Compound, Symmetry, Method, Result
trigonal AlGaAsN, P3m1, PBEsol, volume of the conventional unit cell (Z = 2) 130.5 Å³; volume per atom 16.31 Å³
monoclinic Ru₂Y₅, C2/c, PET-OMat-S (machine-learned potential), volume of the conventional unit cell (28 atoms) 730.2 Å³
ScCu2Zn, P4/mmm, r2SCAN, volume of the conventional unit cell (Z = 1) 58.68 Å³
rhombohedral CuNiCo₅, R3m, EAM (force field), volume of the conventional unit cell (hexagonal axes) 235.3 Å³; number of formula units Z 3
RhCu2, I4/mmm, PET-MAD-S 1.6 (machine-learned potential), volume of the conventional unit cell (Z = 2) 74.09 Å³
AuGa2, Fm-3m, CHGNet 0.3.0 (machine-learned potential), volume of the conventional unit cell 239.5 Å³; number of atoms in the cell 12; volume per atom 19.96 Å³
trigonal ScGeBi₃Se₇, P3m1, rev-vdW-DF2, volume of the conventional unit cell (Z = 1) 323.3 Å³
orthorhombic Co₂ZrHf₃, Fmm2, r2SCAN, volume of the conventional unit cell 434.4 Å³; number of formula units Z 4
Cs2CrPu3O12, R-3m, r2SCAN, "volume of the conventional unit cell (hexagonal axes, Z = 3) 916.4 Å³"
K3LuSb2, Ibam, r2SCAN+rVV10, volume of the conventional unit cell 973.0 Å³; number of atoms in the cell 24
trigonal Hf₆N₂O, P3̄1m, SevenNet-0 (machine-learned potential), volume of the conventional unit cell (Z = 1) 138.0 Å³; volume per atom 15.34 Å³
delta-niobium mononitride, -, LAK, volume of the conventional unit cell (8 atoms) 88.37 Å³